Simulation summary

With DFT-PBEsol, we obtain for In₃GaP₃Bi (Cm) a polycrystalline shear modulus in the Voigt-Reuss-Hill approximation of 25.31 GPa, a Young's modulus E in the Hill approximation of 66.18 GPa, a Poisson's ratio (Hill) of 0.307, a longitudinal sound velocity vl (polycrystalline) of 4.035 km/s, an isotropic aggregate VS of 2.128 km/s and a Debye temperature from elastic constants of 237.3 K.